DFT results

the niobium molybdenum oxide Nb3MoO8 in Cmmm, orthorhombic was studied in r2SCAN (remark: another spin order may be lower), where its magnetic moment equals 2.63 μB per formula unit.
Within SCAN, MnCo4Ni3 intermetallic in P-4m2, tetragonal (remark: another spin order may be lower) is found to have a total magnetic moment of 12.74 μB/formula unit.
Within r2SCAN+D4, P5O10Br3 in Cm, monoclinic is found to have a total spin moment per formula unit of 0.00 μB.
Within r2SCAN+rVV10, the sodium barium silicide Na2BaSi4 in Ima2, orthorhombic is found to have a magnetic moment of 0.00 μB/formula unit.
Ag2TeO3 in P2_1/c, monoclinic was studied in r2SCANh, where its magnetic moment equals 0.00 μB per formula unit.
Within r2SCAN, antiperovskite Ca3SnO in Pm-3m is found to have a total magnetic moment per formula unit of 0.00 μB.
Nb6MnGa2 intermetallic in P-62m, hexagonal was studied in r2SCAN, where its total spin moment per formula unit equals 0.59 μB.
Within r2SCAN, the lanthanum iridium phosphide LaIrP in P6_3/mmc, hexagonal is found to have a magnetic moment of 0.00 μB per formula unit.